First-principles data

Crystal, Symmetry, Case, Method, Remark, Result
BaZnGe, P63/mmc, -, r²SCAN, -, resistivity ρ_a at T = 300 K 53 uOhm cm; ρ_c(300 K) 160 uOhm cm
MnGeP2, I-42d, temperature: 300, r²SCAN, without scattering by spins, "maximum directional lattice thermal conductivity at 300 K from the Boltzmann transport equation with r2SCAN 17.37 W/m-K; isotopically pure average lattice thermal conductivity at 300 K (r2SCAN, BTE) 15.89 W/m-K; phononic thermal conductivity κ_ph parallel to the crystallographic a axis at 300 K from the BTE at the r2SCAN level 14.61 W/m-K; component of the lattice thermal conductivity tensor along b at 300 K (DFT-r2SCAN, BTE) 14.61 W/m-K; lattice thermal conductivity along [001] at 300 K obtained by solving the BTE with r2SCAN force constants 17.37 W/m-K"
TlTaCl6, C2/c, -, r2SCAN+rVV10, -, volume per atom 25.8 Å³ per atom
CdHgSeTe, #6, +0.8% strain applied along the [001] axis, N12, without LO-TO splitting, ω_max(Γ) 164 cm^-1
SrLaMnTaO₆, #7, -, HSE, -, Young's modulus calculated with HSE06 171 GPa; G_HSE06 65 GPa; HSE06 bulk modulus 148 GPa; specific stiffness (E/ρ) 24.4 GPa cm³/g
SrSiO3, P-1, -, r²SCAN, -, isochoric specific heat capacity (298 K) 0.528 kJ/(kg K)
Mg₄Ni, #87, -, r2SCAN+rVV10, -, total magnetic moment per atom 0.00 μB per atom
half-Heusler VRuSb, #216, -, GW (G0W0 from r2SCAN), -, "calculated direct gap E_g^dir 1.33 eV; renormalisation factor Z at the valence-band maximum 0.72; QP renormalization factor Z_CBM 0.67; calculated direct gap E_g,dir with spin-orbit coupling included 1.23 eV"